compound; space group; functional; result
tetragonal Np; P4/nmm; DFT (r2SCAN); conventional cell volume (4 atoms) 72.59 Å³
rhombohedral MgHg₄S₃Te₂; R3m; DFT (r2SCAN); "conventional cell volume (hexagonal axes) 881.1 Å³; number of formula units Z 3"
tetragonal intermetallic Ir₃CuAl₄; P4/mmm; DFT (r2SCAN); "conventional cell volume 106.6 Å³; number of atoms in the cell 8"
orthorhombic ordered BeTe₀.₇₅Se₀.₂₅; Amm2; DFT (PBEsol); conventional cell volume (16 atoms) 347.3 Å³
cubic YHF; F4̄3m; MACE-MPA-0 (machine-learned potential); "conventional cell volume 164.4 Å³; number of atoms in the cell 12; volume per atom 13.70 Å³"
AlN; F-43m; SevenNet-0+D3(BJ) (machine-learned potential); "conventional cell volume 83.48 Å³; number of atoms in the cell 8"
monoclinic W₂Re₂S₇Te; Pm; HSE06+D3(BJ); "conventional cell volume 206.7 Å³; number of formula units Z 1"
rhombohedral BeZn₄SSe₄; R3m; hybrid DFT (HSE06); "conventional cell volume (hexagonal axes) 638.5 Å³; number of formula units Z 3"
cubic lead selenide PbSe₂; Pa3̄; DFT (r2SCAN); "conventional cell volume 377.6 Å³; number of formula units Z 4; volume per atom 31.47 Å³"
Ti4SiO; P2/m; rev-vdW-DF2; "conventional cell volume 84.38 Å³; number of atoms in the cell 6; volume per atom 14.06 Å³"
orthorhombic intermetallic MgCuAl; Imma; DFT (PBEsol); "conventional cell volume 185.9 Å³; number of atoms in the cell 12"
orthorhombic intermetallic Ti₃In; Cmcm; r²SCAN+rVV10; "conventional cell volume (Z = 4) 284.9 Å³; volume per atom 17.80 Å³"
orthorhombic cesium potassium palladium selenide CsKPd₂Se₄; C222₁; r²SCAN+rVV10; "conventional cell volume 1841 Å³; number of formula units Z 8"
tetragonal intermetallic Zr₃Ga; I4̄2m; DFT (r2SCAN); conventional cell volume (32 atoms) 681.6 Å³
trigonal Sr₂LaFe₂RuO₉; P3̄m1; DFT (r2SCAN); "conventional cell volume (Z = 1) 178.1 Å³; volume per atom 11.87 Å³"
triclinic C₂₀H₁₈N₂O₈; P1̄; r²SCAN+rVV10; conventional cell volume (Z = 1) 437.8 Å³
tetragonal intermetallic NbRh₄Al₅; P4/mmm; hybrid DFT (HSE06); conventional cell volume (10 atoms) 137.6 Å³
monoclinic platinum palladium nickel silicide Pt₂PdNiSi₄; Pm; SevenNet-0 (machine-learned potential); "conventional cell volume (8 atoms) 116.0 Å³; volume per atom 14.51 Å³"
Nd4Hg3; R-3; DFT (r2SCAN); conventional cell volume (hexagonal axes, Z = 6) 1196 Å³
monoclinic Dy2O3; C2/m; DFT (r2SCAN); "conventional cell volume 410.4 Å³; number of formula units Z 6; volume per atom 13.68 Å³"
orthorhombic titanium vanadium oxide TiVO₄; Cmmm; CHGNet 0.3.0 (machine-learned potential); "conventional cell volume (12 atoms) 126.1 Å³; volume per atom 10.51 Å³"
tetragonal calcium silver oxide CaAg₂O₄; I4₁/a; DFT (r2SCAN); "conventional cell volume 354.8 Å³; number of atoms in the cell 28"
SrCa2In3Bi6; C2/m; PET-MAD-S 1.6 (machine-learned potential); conventional cell volume (24 atoms) 726.1 Å³
Heusler Mn2VAl; Fm-3m; MACE-MPA-0 (a learned potential that was trained on PBE), at its own relaxed structure and not DFT's; "conventional cell volume 194.7 Å³; number of formula units Z 4"
Ti4Ta2C5; C2/m; DFT (r2SCAN); "conventional cell volume 251.9 Å³; number of atoms in the cell 22"
tetragonal intermetallic ScMg₂Rh₂; I4/mmm; DFT (r2SCAN); "conventional cell volume 167.7 Å³; number of atoms in the cell 10"
orthorhombic vanadium nickel boride V₃NiB₅; Cmcm; DFT (PBEsol); "conventional cell volume 296.3 Å³; number of formula units Z 4; volume per atom 8.230 Å³"
orthorhombic CO₂; Cmce; rVV10; conventional cell volume (Z = 4) 167.8 Å³
monoclinic GeCSi₁₀; Cm; PET-MAD-S 1.6 (machine-learned potential); "conventional cell volume 446.3 Å³; number of formula units Z 2"
BaH2; Pnma; DFT (PBEsol); "conventional cell volume (12 atoms) 211.4 Å³; volume per atom 17.62 Å³"
hexagonal intermetallic U₂NiZnSn₂; P6̄m2; DFT (PBEsol); conventional cell volume (6 atoms) 115.4 Å³
trigonal zirconium niobium tantalum nitride ZrNb₄TaN₆; P3m1; PET-OMat-S (machine-learned potential); conventional cell volume (Z = 1) 134.5 Å³